{"formula": "ZnTiO3", "sg": "P21/c", "xc": "r2SCANh", "electronic permittivity": 5.21, "lowest optical vibration at Γ [cm⁻¹]": 96, "highest vibration at Γ, with the longitudinal shift [cm⁻¹]": 781}
{"formula": "SnS2", "sg": "Fd-3m", "xc": "r2SCAN", "electronic permittivity": 6.37, "ionic permittivity": 6.20, "refractive index": 2.52, "birefringence": 0.000, "reflectance below the gap": 0.187, "electronic polarisability [Å³ per formula unit]": 10.9, "experimental value": "SnS2 (CdI2 type, P-3m1): size of the birefringence = 0.69 (single crystal, at 690 nm); SnS2 (P-3m1): electronic permittivity = 7.6 (in the basal plane, infrared reflectivity), refractive index = 2.85 (at 589 nm, middle principal value)"}
{"formula": "hexagonal Al5C3N", "sg": "P63mc", "xc": "r2SCAN", "electronic permittivity": 6.47, "ionic permittivity": 7.49, "refractive index": 2.54, "birefringence": 0.128, "reflectance below the gap": 0.190, "electronic polarisability [Å³ per formula unit]": 15.7}
{"formula": "Na2Er(CO3)(PO4)", "sg": "P21/m", "xc": "PBE0", "electronic permittivity": 2.32, "lowest optical vibration at Γ [cm⁻¹]": 35, "highest vibration at Γ, with the longitudinal shift [cm⁻¹]": 1738}
{"formula": "trigonal manganese phosphorus trisulfide", "sg": "P-31m", "xc": "PBEsol+U", "electronic permittivity": 5.83, "ionic permittivity": 3.33, "refractive index": 2.41, "birefringence": 0.616, "reflectance below the gap": 0.172, "electronic polarisability [Å³ per formula unit]": 15.8}
{"formula": "monoclinic ClFe3Na2O14P4Rb", "sg": "C2/c", "xc": "HSE06", "electronic permittivity": 2.74, "refractive index": 1.66, "birefringence": 0.027, "reflectance below the gap": 0.061, "electronic polarisability [Å³ per formula unit]": 28.5}
{"formula": "monoclinic CaCuGe2O6", "sg": "P21/c", "xc": "HSE06", "electronic permittivity": 3.46, "refractive index": 1.86, "birefringence": 0.054, "reflectance below the gap": 0.090, "electronic polarisability [Å³ per formula unit]": 12.6}